DFT-r2SCAN predicts that orthorhombic Sc$_2$PtSi$_3$ [Fmmm] has an ε$_2$ at 3 eV excluding the intraband (Drude) term of 15 and an ε$_2$ at 5 eV excluding the intraband (Drude) term of 10.
DFT-r2SCAN gives orthorhombic YRuSi [Pnma] an ε$_2$ at 0.5 eV excluding the intraband (Drude) term of 43, an ε$_2$ at 0.75 eV excluding the intraband (Drude) term of 30, an ε$_2$ at 1 eV excluding the intraband (Drude) term of 24, an ε$_2$ at 1.25 eV excluding the intraband (Drude) term of 23, an ε$_2$ at 1.5 eV excluding the intraband (Drude) term of 19 and an ε$_2$ at 2 eV excluding the intraband (Drude) term of 18.
DFT-r2SCAN predicts that orthorhombic ThCoGa$_4$ [Cmcm] has an ε$_2$ at 3 eV excluding the intraband (Drude) term of 18 and an ε$_2$ at 5 eV excluding the intraband (Drude) term of 9.2.
DFT-r2SCAN predicts that D023-ZrGa$_3$ has an ε$_2$ at 3 eV excluding the intraband (Drude) term of 26 and an ε$_2$ at 5 eV excluding the intraband (Drude) term of 13.
DFT-r2SCAN gives orthorhombic MoIr$_5$ [Cmmm] an ε$_2$ at 0.5 eV excluding the intraband (Drude) term of 124, an ε$_2$ at 0.75 eV excluding the intraband (Drude) term of 113, an ε$_2$ at 1 eV excluding the intraband (Drude) term of 85, an ε$_2$ at 1.25 eV excluding the intraband (Drude) term of 74, an ε$_2$ at 1.5 eV excluding the intraband (Drude) term of 58 and an ε$_2$ at 2 eV excluding the intraband (Drude) term of 44.
DFT-r2SCAN gives orthorhombic CoPt [Pmma] an ε$_2$ at 0.5 eV excluding the intraband (Drude) term of 38, an ε$_2$ at 0.75 eV excluding the intraband (Drude) term of 30, an ε$_2$ at 1 eV excluding the intraband (Drude) term of 33, an ε$_2$ at 1.25 eV excluding the intraband (Drude) term of 40, an ε$_2$ at 1.5 eV excluding the intraband (Drude) term of 39 and an ε$_2$ at 2 eV excluding the intraband (Drude) term of 31.
DFT-r2SCAN predicts that Ni8Ge2Si [C2/m] has an ε$_2$ at 0.5 eV excluding the intraband (Drude) term of 74, an ε$_2$ at 0.75 eV excluding the intraband (Drude) term of 47, an ε$_2$ at 1 eV excluding the intraband (Drude) term of 39, an ε$_2$ at 1.25 eV excluding the intraband (Drude) term of 28, an ε$_2$ at 1.5 eV excluding the intraband (Drude) term of 22 and an ε$_2$ at 2 eV excluding the intraband (Drude) term of 15.
DFT-r2SCAN predicts that orthorhombic ordered Hf$_{0.5}$Ti$_{0.5}$Rh [Cmcm] has an ε$_2$ at 3 eV excluding the intraband (Drude) term of 13 and an ε$_2$ at 5 eV excluding the intraband (Drude) term of 14.
DFT-r2SCAN predicts that rhombohedral Rh$_3$InPbS$_2$ [R$\bar{3}$m] has an ε$_2$ at 3 eV excluding the intraband (Drude) term of 12 and an ε$_2$ at 5 eV excluding the intraband (Drude) term of 7.6.
DFT-r2SCAN predicts that orthorhombic La$_6$PtZn$_5$ [Cmmm] has an ε$_2$ at 0.5 eV excluding the intraband (Drude) term of 71, an ε$_2$ at 0.75 eV excluding the intraband (Drude) term of 47, an ε$_2$ at 1 eV excluding the intraband (Drude) term of 34, an ε$_2$ at 1.25 eV excluding the intraband (Drude) term of 29, an ε$_2$ at 1.5 eV excluding the intraband (Drude) term of 25 and an ε$_2$ at 2 eV excluding the intraband (Drude) term of 21.
DFT-r2SCAN gives orthorhombic Mg$_6$NiPd$_5$ [Cmmm] an ε$_2$ at 0.5 eV excluding the intraband (Drude) term of 50, an ε$_2$ at 0.75 eV excluding the intraband (Drude) term of 29, an ε$_2$ at 1 eV excluding the intraband (Drude) term of 19, an ε$_2$ at 1.25 eV excluding the intraband (Drude) term of 15, an ε$_2$ at 1.5 eV excluding the intraband (Drude) term of 13 and an ε$_2$ at 2 eV excluding the intraband (Drude) term of 11.
DFT-r2SCAN predicts that PdPt4Ag4 [I4/mmm] has an ε$_2$ at 3 eV excluding the intraband (Drude) term of 11 and an ε$_2$ at 5 eV excluding the intraband (Drude) term of 4.8.